TiSi3 [Cmcm, No. 63] / DFT-r2SCAN / cell volume V 2462 Å³ / number of atoms in the cell 160
Ba2SrTeO6 [C2/m] / DFT-HSE06 / unit cell volume 316.6 Å³ / number of atoms in the cell 20
Cu7Ni5Al4 [P-43m] / DFT-PBE / volume of the unit cell 191.9 Å³ / number of atoms in the cell 16
Ag2Rh4HfSi [P4/mmm, No. 123] / DFT-HSE06 / cell volume 119.2 Å³ / number of formula units Z 1 / volume per atom 14.90 Å³
TiHfSiGe [P2_1/m, No. 11] / CHGNet 0.3.0 (machine-learned potential) / unit cell volume (8 atoms) 133.6 Å³
cubic antiperovskite Ca3SbN / SevenNet-l3i5 (machine-learned potential) / volume of the unit cell (Z = 1) 115.8 Å³
AuNaSb [F-43m, No. 216] / DFT-r2SCAN / cell volume V (12 atoms) 286.0 Å³ / volume per atom 23.83 Å³
AlCu2Ni [P4/mmm, No. 123] / EAM (force field) / unit cell volume 51.77 Å³ / number of formula units Z 1